compound & symmetry & theory & result \\
\hline
Sn4PdNiFe2Ta4 & I-4, tetragonal & r²SCAN+rVV10 & conventional cell volume 429.8 Å³; number of formula units Z 2 \\
CdLa2BaS5 & I4/mcm, tetragonal & PET-OMat-S (machine-learned potential) & conventional cell volume (Z = 4) 933.8 Å³ \\
Hg2SeTe & P3m1, trigonal & MACE-MPA-0 (machine-learned potential) & conventional cell volume 136.2 Å³; number of formula units Z 1 \\
Zr6La7BaN14 & R-3, rhombohedral & r²SCAN & conventional cell volume (hexagonal axes, 84 atoms) 1289 Å³ \\
CsAsSe2 & P21/c, monoclinic & r²SCAN+rVV10 & conventional cell volume (32 atoms) 1070 Å³ \\
Pd4Sc & Imma, orthorhombic & r²SCAN & conventional cell volume (Z = 4) 316.2 Å³; volume per atom 15.81 Å³ \\
Pb6GdLi & Fm-3m, cubic & r²SCAN & conventional cell volume (32 atoms) 912.0 Å³ \\
SnMgCa & P4/nmm, tetragonal & HSE06 & conventional cell volume 165.8 Å³; number of formula units Z 2 \\
Ga4Zn2Ag5 & C2/m, monoclinic & r²SCAN & conventional cell volume 369.6 Å³; number of atoms in the cell 22 \\
NbTaK2O6 & Cm, monoclinic & r²SCAN & conventional cell volume 256.9 Å³; number of formula units Z 2 \\
CdZnO2 & R3m & PET-MAD-S 1.6 (machine-learned potential) & conventional cell volume (hexagonal axes) 166.4 Å³; number of atoms in the cell 12 \\
Pu4Cs3Cl12 & Im-3, cubic & r²SCAN+U & conventional cell volume 1408 Å³; number of atoms in the cell 38 \\
Zn3Hg2Se4Te & R3m, rhombohedral & PBEsol & conventional cell volume (hexagonal axes, 30 atoms) 775.4 Å³ \\
PtGaV6 & Pm-3, cubic & PBEsol & conventional cell volume 106.5 Å³; number of formula units Z 1 \\
CdHgSTe & Pmm2 & WC & conventional cell volume 240.1 Å³; number of formula units Z 2 \\
PtCoV6 & Pm-3, cubic & r²SCAN & conventional cell volume 104.5 Å³; number of formula units Z 1 \\